DFT results

MACE-MPA-0 (machine-learned potential) run on tetragonal HgZnNi2Pt8 in No. 139 finished: volume of the conventional unit cell = 363.1 Å³, number of formula units Z = 2
HSE run on trigonal Sr2SeF2 in No. 164 finished: unit cell volume = 110.3 Å³, number of atoms in the cell = 5